Calculated properties

[DFT (PBEsol)] SbTiNbO6 (P-1): volume of the conventional unit cell = 218.8 Å³, number of atoms in the cell = 18